Calculations on AlB₂O₆Sc [R3̄] with r²SCAN yield a net spin moment of 0.00 μB per atom.

With r²SCANh, we obtain for IrK₇O₂₄SmTa₇ [P1] (remark: 4f moments left out) a net spin moment of 0.00 μB per atom.

Calculations on AlHoTi₂ [Pbcm] with r²SCAN (remark: 4f moments left out; the magnetic order is undecided) yield a net spin moment of 0.00 μB per atom.

Calculations on IrCoAl2 [Fm-3m] (on the lattice of IrRhAl2) with PBEsol yield a net spin moment of 0.02 μB per atom.

Calculations on Cu₃FeGa₂O₉Rh₂ [P6̄m2] with r²SCAN+U+rVV10 (remark: the magnetic order is undecided) yield a net spin moment of 0.00 μB per atom.

With r²SCAN, we obtain for Ni₂Pt₇ [P3̄1m] (AFM stacking of FM (112̄0) layers) a net spin moment of 0.00 μB per atom.

With r²SCAN, we obtain for Mg₂Pd₂Si [C2/c] a net spin moment of 0.00 μB per atom.

Calculations on Cl₆CrNaPb [P3̄1c] with r²SCAN+U+rVV10 yield a net spin moment of 0.33 μB per atom.